Calculated properties

Crystal & Space group & System & Theory & Remark & Result \\
\hline
Nb7Ti & I4/mmm & - & PET-OMat-S (machine-learned potential) & - & lowest optical phonon at the zone centre (negative if imaginary) 96.16 cm⁻¹ \\
PtOF2 & Pca2_1 & S_{F} defect, 4a site (0.16, 0.73, 0.17), in equilibrium with the host's decomposition products & r²SCAN+rVV10 with HSE06 band edges & - & formation energy with Fermi level in mid gap 3.20 eV \\
K2CuHgF6 & I4/m & - & r²SCAN+U & - & net moment 0.00 μB per atom \\
LaZn9In2 & R-3m & - & r2SCAN & - & states at the Fermi level per eV per atom of its element (La 5d) 0.75; states at the Fermi level per eV per atom of its element (La 4f) 0.13; states at the Fermi level per eV per atom of its element (Zn 3d) 0.008; states at the Fermi level per eV per atom of its element (In 5s) 0.13; states at the Fermi level per eV per atom of its element (In 5p) 0.25 \\
La4OsPtBr2 & P2/m & - & r²SCAN+rVV10 & - & permittivity at 633 nm (ε1) 4.9; permittivity at 633 nm (ε2) 8.4 \\
CsRb2Na3As2 & R-3m & - & PBEsol & - & bulk modulus 13 GPa \\
double perovskite Sr2GdNbO6 & - & - & r2SCAN & - & site moments (Gd) 6.84 μB \\
Ti2CN(10-14) surface & R-3m & - & r2SCAN & - & work function 3.41 eV \\
C6H6N4O3Pb & P2_1/c & - & r²SCAN+rVV10 shifted to the HSE06 gap & - & onset of direct absorption at 1 per μm 3.18 eV; theoretical onset above band gap 0.05 eV; onset of direct absorption at 10 per μm 4.52 eV; direct absorption at 589 nm 0.00 per μm; efficiency of an ideal solar cell 0.5 μm thick by direct absorption 2.3 % \\
Nb2Ru3Al & P4/mmm & - & WC & - & density of states within about 0.2 eV of the Fermi level 0.864 states/eV per atom \\
Ti15RuN8 & Imm2 & - & r2SCAN & - & net moment 0.00 μB per atom \\
CaAuF5 & P-1 & - & PBEsol & without LO-TO splitting & top optical phonon 598 cm⁻¹ \\
ScHf3Fe8 & R3m & - & r²SCAN with spin–orbit coupling & - & magnetic anisotropy constant 0.91 MJ/m³; magnetic anisotropy energy 0.12 meV per magnetic atom; magnetic anisotropy field 2.4 T; magnetic hardness parameter 1.11; bound on the energy product 184 kJ/m³; spin magnetisation 0.96 T \\
Ba6BiSb2As & P2_1/c & - & r²SCAN+rVV10 & - & electron density of states mass 0.25 m_e; effective density of conduction states at 300 K 3.2e+18 per cm³; distance to the next conduction band 0.49 eV; hole mass 3.4 m_e; hole density of states mass 5.7 m_e; effective density of valence states at 300 K 3.4e+20 per cm³ \\
ScTa2Mn9 & R-3m & - & r2SCAN & - & field gradient Vzz (Sc) -0.91 ×10²¹ V/m²; field gradient's asymmetry (Sc) 0.62; quadrupole coupling size (Sc) 4.83 MHz; highest NQR line (Sc) 0.993 MHz; field gradient Vzz (Ta) -3.44 ×10²¹ V/m²; field gradient's asymmetry (Ta) 0.71 \\
BaGa4Si3 & P4/mmm & in the unit cell of BaGa4Al3 & r²SCAN+SOC & - & density of states within about 0.2 eV of the Fermi level 0.338 states/eV per atom \\
Li3NpS4 & C2/c & - & MACE-MPA-0 (machine-learned potential) & - & shear modulus (Hill average) 21.94 GPa; Young's modulus (Hill average) 54.50 GPa; highest zone-centre vibration of the computed cell 329.9 cm⁻¹; energy relative to the Fmmm order -14.63 meV/atom; Poisson's ratio (Hill average) 0.242; longitudinal speed of sound in a polycrystal 3.899 km/s \\
Mo2Ni6Ir & Fmmm & - & r2SCAN & - & states at Fermi level with spin-orbit coupling 0.95 per eV per atom \\
Ag3SiTe4 & I-42m & - & PET-OMat-S (machine-learned potential) & - & bulk modulus 42 GPa \\
CaRh2Ga2 & I4/mmm & - & r2SCAN & - & field gradient Vzz (Ga) 2.02 ×10²¹ V/m²; field gradient's asymmetry (Ga) 0.00; quadrupole coupling size (Ga) 8.34 MHz; highest NQR line (Ga) 4.17 MHz \\
Tb4Rh7Sb6 & Im-3m & - & r2SCAN & - & mean Bader charge (Tb) 1.63 e; mean Bader charge (Rh) -0.74 e; mean Bader charge (Sb) -0.22 e \\
Rb2KMn3Br9 & R-3m & - & r²SCAN+U+rVV10 & - & energy above hull 22 meV/atom; density 3.99 g/cm³ \\
Pd13Al2(001) surface & C2/m & - & PBEsol & - & work function 5.18 eV \\
GdAg2In & Fm-3m & gadolinium-155 Mössbauer spectra & r2SCAN & - & isomer shift against a source in SmPd3 (Gd) 0.47 mm/s; quadrupole coupling (Gd) -0.11 mm/s; field gradient Vzz (Gd) -0.25 ×10²¹ V/m²; field gradient's asymmetry (Gd) 0.00 \\